First-principles data

Calculations on sodium cobalt phosphate in P2<sub>1</sub>/c, #14 with r2SCAN+U yield an averaged Na self-IFC of 58 N/m, an averaged Co self-IFC of 212 N/m, an averaged P self-IFC of 1012 N/m and an averaged O self-IFC of 341 N/m. With DFT-r2SCAN, we obtain for lithium tetrachloroaluminate in P2<sub>1</sub>/c, #14 an averaged Li self-IFC of 21 N/m, an averaged Al self-IFC of 268 N/m and an averaged Cl self-IFC of 92 N/m. Calculations on Zr2Se3S3 in Pm with r2SCAN+rVV10 yield an averaged Zr self-IFC of 222 N/m, an averaged Se self-IFC of 136 N/m and an averaged S self-IFC of 147 N/m. Calculations on PdPt<sub>4</sub>S<sub>8</sub> in R-3m, #166 with DFT-r2SCAN yield an averaged Pd self-IFC of 52 N/m, an averaged Pt self-IFC of 314 N/m and an averaged S self-IFC of 155 N/m. With r2SCAN+rVV10, we obtain for CuVO(SeO<sub>3</sub>)<sub>2</sub> in P2<sub>1</sub>/c, #14 an averaged Cu self-IFC of 191 N/m, an averaged V self-IFC of 476 N/m, an averaged Se self-IFC of 513 N/m and an averaged O self-IFC of 241 N/m. With DFT-r2SCAN, we obtain for lanthanum lutetium oxide in R-3, #148 an averaged La self-IFC of 196 N/m, an averaged Lu self-IFC of 240 N/m and an averaged O self-IFC of 140 N/m. With r2SCAN+U, we obtain for CrSnRuO<sub>6</sub> in P4<sub>2</sub>nm, #102 an averaged Cr self-IFC of 319 N/m, an averaged Sn self-IFC of 381 N/m, an averaged Ru self-IFC of 534 N/m and an averaged O self-IFC of 231 N/m. With DFT-r2SCAN, we obtain for Sc3SiSe2 in C2/c an averaged Sc self-IFC of 105 N/m, an averaged Si self-IFC of 159 N/m and an averaged Se self-IFC of 117 N/m. With DFT-r2SCAN, we obtain for Zn<sub>2</sub>GeS<sub>4</sub> in I-42m, #121 an averaged Zn self-IFC of 108 N/m, an averaged Ge self-IFC of 267 N/m and an averaged S self-IFC of 155 N/m. Calculations on basic lead chromate in C2/m, #12 with DFT-r2SCAN yield an averaged Pb self-IFC of 109 N/m, an averaged Cr self-IFC of 964 N/m and an averaged O self-IFC of 216 N/m. With r2SCAN+U, we obtain for BaFeSn<sub>2</sub>F<sub>8</sub> in P-1, #2 an averaged Ba self-IFC of 84 N/m, an averaged Fe self-IFC of 165 N/m, an averaged Sn self-IFC of 183 N/m and an averaged F self-IFC of 75 N/m. With r2SCAN+rVV10, we obtain for Cu<sub>2</sub>MoSe<sub>4</sub> in I-42m, #121 an averaged Cu self-IFC of 103 N/m, an averaged Mo self-IFC of 405 N/m and an averaged Se self-IFC of 151 N/m.